crystal & functional & remark & result \\
\hline
R$\bar{3}$c Ba$_{3}$W$_{2}$O$_{9}$ (11$\bar{2}$0) grown on I4/mcm KInTe$_{2}$ (211) & r2SCAN+rVV10 with HSE06 band edges & - & valence offset (film less substrate) -2.17 eV; conduction offset (film less substrate) 1.14 eV \\
amorphous Y0.9Si0.1O1.55 on GaN & r2SCAN with hybrid band edges & a learned potential made the glass; this method failed a lab check: barrier for electrons & electron barrier 1.593 eV \\